Computed values

Q: What does PBEsol give for ordered In0.25Al0.75As0.75Sb0.25 (Cm)?
A: The bulk modulus B0 is 63 GPa.

Q: What does SevenNet-0 (machine-learned potential) give for Ce3ZnN (P4/mmm) (remark: doubtful: it relaxed to a cell whose proportions differ from the given one's by over 8%)?
A: The bulk modulus B0 is 67 GPa.